formula, space group, method, remark, result
LuCuCoAsP, C2221, SevenNet-l3i5 (machine-learned potential), doubtful: it relaxed to a cell whose proportions differ from the given one's by over 8%, G_Hill 19.36 GPa; Hill Young's modulus EH 54.62 GPa; max. Γ phonon freq. (computed cell) 344.1 cm⁻¹; ΔE_mix vs. I-4m2 LuCuCoP2 and I-4m2 LuCuCoAs2 -4.759 meV per atom; VRH Poisson's ratio 0.411; longitudinal wave velocity of the polycrystalline aggregate 3.802 km/s
CdAu2SiTe4, #121, DFT-PBEsol, -, G_Hill 16.35 GPa; Hill Young's modulus EH 44.60 GPa; C11 69.32 GPa; C12 48.36 GPa; C13 48.35 GPa; C33 64.51 GPa
Zn2AgZr, #225, PET-OMat-S (machine-learned potential), -, G_Hill 39.27 GPa; Hill Young's modulus EH 104.4 GPa; C11 137.3 GPa; C12 84.11 GPa; C44 50.99 GPa; VRH Poisson's ratio 0.329
Ba2BiNbO6, C2/m, MACE-MPA-0+D3(BJ) (machine-learned potential), -, G_Hill 35.46 GPa; Hill Young's modulus EH 97.53 GPa; VRH Poisson's ratio 0.375; longitudinal wave velocity of the polycrystalline aggregate 5.062 km/s; isotropic aggregate VS 2.263 km/s; Debye temperature from elastic constants 300.8 K
InIrHfMg, #216, PET-OMAD-S (machine-learned potential), -, G_Hill 41.21 GPa; Hill Young's modulus EH 112.7 GPa; C11 157.6 GPa; C12 134.0 GPa; C44 88.56 GPa; VRH Poisson's ratio 0.368
Fe2NiCo, #44, EAM (force field), -, G_Hill 43.84 GPa; Hill Young's modulus EH 119.6 GPa; max. Γ phonon freq. (computed cell) 302.0 cm⁻¹; VRH Poisson's ratio 0.364; longitudinal wave velocity of the polycrystalline aggregate 4.932 km/s; isotropic aggregate VS 2.279 km/s
C13H17F2N5O2Pt, #2, SevenNet-0+D3(BJ) (machine-learned potential), doubtful: it relaxed to a cell whose proportions differ from the given one's by over 8%, G_Hill 4.52 GPa; Hill Young's modulus EH 12.14 GPa; VRH Poisson's ratio 0.343
InGeP, #156, DFT-PBEsol, -, G_Hill 35.97 GPa; Hill Young's modulus EH 91.06 GPa; C11 116.9 GPa; C12 39.58 GPa; C13 33.63 GPa; C33 136.0 GPa